Simulation summary

[r²SCAN+rVV10] Ba2InSbSe5 (space group #36), (100)-oriented surface, outermost layer Ba2InSbSe5, subsurface Ba2InSbSe5, from the bulk band edges: valence band maximum below the vacuum level = 4.59 eV